Calculations on AlB2-type ZrB2 (space group P6/mmm) with DFT (r2SCAN) yield an electron occupation of the 4d subshell per zirconium atom of 2.9, a normalized first moment of the occupied Zr 4d projected density of states about EF of -3.74 eV, an electron occupation of the 2p subshell per boron atom of 2.5 and a normalized first moment of the occupied B 2p projected density of states about EF of -4.84 eV.

Calculations on Ru4NdB4 (space group I41/acd) with DFT (r2SCAN) yield an electron occupation of the 5d subshell per neodymium atom of 2.1, a normalized first moment of the occupied Nd 5d projected density of states about EF of -2.95 eV, an electron occupation of the 4d subshell per ruthenium atom of 7.2, a normalized first moment of the occupied Ru 4d projected density of states about EF of -2.73 eV, an electron occupation of the 2p subshell per boron atom of 2.4 and a normalized first moment of the occupied B 2p projected density of states about EF of -4.07 eV.

Calculations on LiTbS2 (space group R-3m) with DFT (r2SCAN) yield an electron occupation of the 5d subshell per terbium atom of 1.8, an electron occupation of the 3p subshell per sulfur atom of 4.9 and a centroid of the occupied S 3p PDOS (E_VBM = 0) of -1.77 eV.

Calculations on MgWO3(TeO3) (space group R3) with r2SCAN+rVV10 yield an electron occupation of the 2p subshell per oxygen atom of 5.0 and a centroid of the occupied O 2p PDOS (E_VBM = 0) of -2.60 eV.

With DFT (r2SCAN), we obtain for GaAl7O12 (space group R-3) an electron occupation of the 4s subshell per gallium atom of 0.5, a centroid of the occupied Ga 4s PDOS (E_VBM = 0) of -5.77 eV, an electron occupation of the 4p subshell per gallium atom of 0.8, a centroid of the occupied Ga 4p PDOS (E_VBM = 0) of -3.72 eV, an electron occupation of the 3p subshell per aluminum atom of 0.7 and a centroid of the occupied Al 3p PDOS (E_VBM = 0) of -3.64 eV.

Calculations on Sc2Co3Ga4 (space group Fmmm) with DFT (r2SCAN) yield an electron occupation of the 3d subshell per scandium atom of 1.9, a normalized first moment of the occupied Sc 3d projected density of states about EF of -2.15 eV, an electron occupation of the 3d subshell per cobalt atom of 7.8, a normalized first moment of the occupied Co 3d projected density of states about EF of -2.66 eV, an electron occupation of the 4s subshell per gallium atom of 1.1 and a normalized first moment of the occupied Ga 4s projected density of states about EF of -6.81 eV.

Calculations on MgZr3Fe8 (space group R3m) with DFT (r2SCAN) yield an electron occupation of the 4d subshell per zirconium atom of 3.2, a normalized first moment of the occupied Zr 4d projected density of states about EF of -2.22 eV, an electron occupation of the 3d subshell per iron atom of 6.8 and a normalized first moment of the occupied Fe 3d projected density of states about EF of -2.33 eV.

With r2SCAN+U, we obtain for GaNiNa2O4 (space group P2/m) an electron occupation of the 3d subshell per nickel atom of 8.1, a centroid of the occupied Ni 3d PDOS (E_VBM = 0) of -3.58 eV, an electron occupation of the 4s subshell per gallium atom of 0.5, a centroid of the occupied Ga 4s PDOS (E_VBM = 0) of -5.67 eV, an electron occupation of the 4p subshell per gallium atom of 0.7 and a centroid of the occupied Ga 4p PDOS (E_VBM = 0) of -3.86 eV.

With r2SCAN+rVV10, we obtain for HfNaKTe3 (space group C2/m) an electron occupation of the 3p subshell per potassium atom of 6.0, a centroid of the occupied K 3p PDOS (E_VBM = 0) of -13.93 eV, an electron occupation of the 5d subshell per hafnium atom of 2.6, an electron occupation of the 5s subshell per tellurium atom of 1.8, a centroid of the occupied Te 5s PDOS (E_VBM = 0) of -10.43 eV and an electron occupation of the 5p subshell per tellurium atom of 4.8.

Calculations on PuCm2O6 (space group P-3m1) with r2SCAN+U yield a Cm 5f electron count per atom (filled states) of 6.9, a centre of gravity of the filled curium 5f states with respect to the Fermi energy of -1.75 eV, an electron occupation of the 2p subshell per oxygen atom of 4.7 and a normalized first moment of the occupied O 2p projected density of states about EF of -2.99 eV.

Calculations on GaLaCaGe (space group Amm2) with DFT (r2SCAN) yield an electron occupation of the 5d subshell per lanthanum atom of 2.2, a normalized first moment of the occupied La 5d projected density of states about EF of -1.90 eV, an electron occupation of the 4f subshell per lanthanum atom of 0.1, a normalized first moment of the occupied La 4f projected density of states about EF of -1.47 eV, an electron occupation of the 4s subshell per gallium atom of 1.3 and a normalized first moment of the occupied Ga 4s projected density of states about EF of -5.93 eV.

Calculations on C5H5CuIN3O2 (space group P21/c) with r2SCAN+rVV10 yield an electron occupation of the 2p subshell per nitrogen atom of 2.9, a centroid of the occupied N 2p PDOS (E_VBM = 0) of -7.39 eV, an electron occupation of the 1s subshell per hydrogen atom of 0.5, a centroid of the occupied H 1s PDOS (E_VBM = 0) of -8.14 eV, an electron occupation of the 5p subshell per iodine atom of 5.4 and a centroid of the occupied I 5p PDOS (E_VBM = 0) of -3.22 eV.